{"compound": "thortveitite-type Y₂Si₂O₇", "system": "N-for-O substitution, site 2c at 0 0 0.5, in the growth that favours it most", "method": "r²SCAN with HSE06 band edges", "E_form at the VBM (q = 0) [eV]": 2.18, "E_form at the VBM (q = -1) [eV]": 5.00}